Compound	Space group	System	Theory	Remark	Lattice thermal conductivity along the a axis within a single 100 nm grain [W/(m K)]	κL ∥ b (within one 100 nm grain) [W/(m K)]	Lattice contribution to the thermal conductivity along c within one grain of size 100 nm [W/(m K)]
Ni1 S5 Ta1	No. 63	evaluated at temperature T = 300 K	r2SCAN+rVV10	metallic, and in good metals electrons carry most of the heat; the lattice part leaves out scattering by electrons, so may be too high	15	0.97	6.6
CsV3O8	P21/m	at 300 K	r2SCAN meta-GGA	-	1.9	1.8	0.66
hafnium diselenide (HfSe2)	No. 166	evaluated at temperature T = 300 K	r2SCAN+rVV10	-	6.1	6.1	0.99
cadmium tetraphosphide (CdP4)	No. 14	evaluated at temperature T = 300 K	r2SCAN meta-GGA	-	0.71	1.4	1.2